Ta2CoS6 (P-1, No. 2) was studied in r2SCAN+rVV10, where its volume equals 20 Å³/atom. (H3O)Zr2(PO4)3 (C2) was studied in r2SCAN, where its volume equals 13 Å³/atom.